Compound, Space group, Functional, Result
AuSnSb, F-43m, GGA-PBEsol, unit-cell volume 305.2 Å³; number of atoms in the cell 12
Ba₂Ag₄Sn₃Bi, P-4m2, r²SCAN, cell volume V (10 atoms) 275.3 Å³